Calculated properties

1. Pd4CoSc5 (P4/mmm): r²SCAN shortest Sc–Co distance 2.76 Å, shortest Sc–Pd distance 2.83 Å
2. SrZn2As2O8 (P21/c): r²SCAN shortest As–O distance 1.68 Å, shortest Zn–O distance 1.92 Å, shortest Sr–O distance 2.56 Å
3. ordered PtBr0.5Cl0.5 (R3m): r2SCAN+rVV10 shortest Pt–Cl distance 2.49 Å, dNN(Pt–Pt) 2.56 Å, shortest Pt–Br distance 2.57 Å
4. Ca3Th2ZrP6 (C2/m): r²SCAN shortest Zr–P distance 2.73 Å, shortest Th–P distance 2.88 Å, shortest Ca–P distance 2.92 Å
5. AgPd3B (Pm-3m): r²SCAN shortest Pd–B distance 2.08 Å, shortest Pd–Ag distance 2.94 Å
6. W2BiTlO8 (C2/c): r²SCAN shortest W–O distance 1.79 Å, shortest Bi–O distance 2.32 Å, shortest Tl–O distance 2.85 Å
7. Cu3Zr2Sc (P4/mmm): r²SCAN shortest Sc–Cu distance 2.81 Å, shortest Zr–Cu distance 2.82 Å
8. W2GdCsO8 (P-3m1): r²SCAN shortest W–O distance 1.74 Å, shortest Gd–O distance 2.28 Å, shortest Cs–O distance 3.27 Å